{"compound": "BiMg2O2(PO4)", "space_group": "Pnma", "system": "V_O center, site 8d at 0.0 0.5 0.83, in the growth that favours it most", "method": "r2SCAN with HSE06 band edges", "remark": "further charges may be stable", "defect formation energy E^f for a mid-gap Fermi level [eV]": 1.69}
{"compound": "Ca2BiGaO6", "space_group": "P21/c", "system": "F on O's site, site 4e at 0.26 0.7 0.05, in equilibrium with the phases into which the crystal would decompose", "method": "r2SCAN with HSE06 band edges", "remark": "further charges may be stable", "defect formation energy E^f for a mid-gap Fermi level [eV]": 0.22}
{"compound": "Rb2Ag4S3", "space_group": "C2/m", "system": "Sr_Ag center, site 4i at 0.48 0 0.87, in the growth that favours it most", "method": "r2SCAN with HSE06 band edges", "defect formation energy E^f for a mid-gap Fermi level [eV]": 1.43}
{"compound": "CuP2Se", "space_group": "Pbca", "system": "H_i center, in the growth that favours it most", "method": "r2SCAN+rVV10 with HSE06 band edges", "defect formation energy E^f for a mid-gap Fermi level [eV]": 1.58}
{"compound": "tungstenite (tungsten disulphide)", "space_group": "P63/mmc", "system": "Ge_W center, in the growth that favours it most", "method": "r2SCAN+rVV10 with HSE06 band edges", "defect formation energy E^f for a mid-gap Fermi level [eV]": 3.41}
{"compound": "strontium gallate", "space_group": "P21/c", "system": "Si_Ga center, site 4e at 0.26 0.61 0.93, in the growth that favours it most", "method": "r2SCAN with HSE06 band edges", "remark": "further charges may be stable", "defect formation energy E^f for a mid-gap Fermi level [eV]": -0.63}
{"compound": "Ba3P2Se8", "space_group": "P21/c", "system": "K_Ba center, site 4e at 0.42 0.52 0.33, in the growth that favours it most", "method": "r2SCAN+rVV10 with HSE06 band edges", "remark": "further charges may be stable", "defect formation energy E^f for a mid-gap Fermi level [eV]": 0.01}
{"compound": "Au2(Se2O5)(SeO3)2", "space_group": "C2/c", "system": "S on O's site, site 8f at 0.1 0.01 0.5, in equilibrium with the phases into which the crystal would decompose", "method": "r2SCAN with HSE06 band edges", "defect formation energy E^f for a mid-gap Fermi level [eV]": 4.98}